Calculated properties

Compound & Symmetry & Method & Result \\
\hline
AlSr & R$\bar{3}$m, #166 & r2SCAN+rVV10 & Im ε$_{inter}$ at ħω = 3 eV 4.8; Im ε$_{inter}$ at ħω = 5 eV 3.8 \\
La2NiGa7 & I41md & r2SCAN meta-GGA & bare Drude plasma energy 3.57 eV; smallest principal value of unscreened ħω_p 3.38 eV; lowest plasmon excitation energy 13.65 eV; solar absorptance at zero transmittance 38 %; luminous transmittance of a 10 nm thick film 18 %; bandwidth of hyperbolic dispersion 0.00 eV \\